Calculated properties

formula	space group	method	remark	magnetic moment per formula unit [μB]
Y4Hf3MnO14	R-3m	r2SCAN meta-GGA	another spin order may be lower	2.99